Formula; Space group; experimental value; Functional; vib. entropy (50 K) [J/(mol K)]; vib. entropy (100 K) [J/(mol K)]; vib. entropy (200 K) [J/(mol K)]; vib. entropy (298 K) [J/(mol K)]; vib. entropy (600 K) [J/(mol K)]; vib. entropy (1000 K) [J/(mol K)]
CoVO4; Cmcm; -; r²SCAN+U; 2.4; 13.8; 49.8; 85.2; 168.6; 240.0
Na2MgSiO4; Pna21; -; DFT-r2SCAN; 9.6; 36.8; 96.8; 148.8; 263.2; 358.4
rhombohedral K₆Na₂MnW₆O₂₄·12H₂O; R3̄m; -; r²SCAN+U; 128; 405; 922; 1342; 2280; 3068
rhombohedral AuIrS₂; R3̄m; -; DFT-r2SCAN; 18.4; 43.6; 86.0; 118.8; 183.2; 233.2
tetragonal Ag₂CuSbSe₄; I4̄2m; -; r²SCAN+rVV10; 78.4; 163.2; 281.6; 356.8; 493.6; 595.2
monoclinic CuGaSSe; Cc; -; DFT-r2SCAN; 15.2; 45.2; 95.2; 130.4; 197.2; 247.6
hexagonal Mo₃Ni₂O₈; P6₃mc; -; r²SCAN+U; 9; 40; 127; 212; 400; 558
tetragonal BaSr₄Te₅; I4/mmm; -; r²SCAN+rVV10; 84; 210; 368; 465; 638; 765
tetragonal Ag₂F₈Sr; I422; -; DFT-r2SCAN; 45; 113; 231; 318; 494; 629
hexagonal boron nitride (BN); -; standard entropy = 14.8 J/(mol K) (hexagonal, 298 K); r²SCAN+rVV10; 0.6; 2.6; 8.2; 14.4; 33.4; 53.6
cubic calcium scandate (CaSc2O4); Fd3̄m; -; DFT-r2SCAN; 3.5; 21.0; 72.8; 121.8; 227.5; 312.9
mullite-type LaMn₂O₅; -; -; r²SCAN+U; 6.4; 28.8; 86.4; 140.0; 259.2; 356.0
tetragonal Cl₁₀K₄ORe₂; I4/mmm; -; r²SCAN+rVV10; 94; 240; 462; 614; 896; 1110
orthorhombic Cs₂LiO₄V; Cmc2₁; -; DFT-r2SCAN; 37.6; 88.8; 167.2; 225.6; 347.2; 444.0
spinel zinc indium sulfide (ZnIn2S4); -; -; DFT-r2SCAN; 23.8; 70.7; 156.1; 217.7; 333.9; 422.1
rhombohedral Cu₃NbSe₃Te; R3m; -; DFT-r2SCAN; 38.4; 109.6; 220.0; 293.6; 428.8; 529.6